DFT results

crystal, symmetry, case, theory, result
Ca2Ge7O16, P-4b2, -, G₀W₀@r2SCAN (with r2SCAN's spin-orbit coupling added), calculated minimum direct band gap (G0W0+SOC) 6.03 eV; lowest direct bandgap relative to the fundamental bandgap (one-shot GW with spin-orbit interaction) 0.04 eV
CdHCl, #14, -, r2SCAN meta-GGA, average electron effective mass 0.36 mₑ
Na2SrSnCl6, #146, -, r2SCAN meta-GGA, average volume per atom 28.2 Å³/atom
La4Mg3Ga, #166, -, DFT-LDA, average volume per atom 27.5 Å³/atom
C13H6HgN4OS2, #15, -, r2SCAN+rVV10, mean net atomic charge of Hg from Bader analysis 0.72 e; mean net atomic charge of C from Bader analysis 0.34 e; mean net atomic charge of O from Bader analysis -1.17 e; mean net atomic charge of N from Bader analysis -1.30 e; mean net atomic charge of H from Bader analysis 0.12 e; mean net atomic charge of S from Bader analysis 0.23 e
Sc2Al3, #43, -, r2SCAN+rVV10, heat of formation -0.45 eV/atom
BiAsO4, #88, negative charge carriers (e⁻), HSE06+SOC, "S (300 K, doping 1e+18 cm⁻³) -569 μV K⁻¹; S (300 K, doping 1e+19 cm⁻³) -371 μV K⁻¹; S (300 K, doping 1e+20 cm⁻³) -185 μV K⁻¹; S (300 K, doping 1e+21 cm⁻³) -56 μV K⁻¹"
Hf2Ni2Cu, #71, -, r2SCAN meta-GGA, Fermi-level density of states g(EF) in the presence of SOC 0.67 per eV per atom; E_coh with spin-orbit coupling 5.39 eV/atom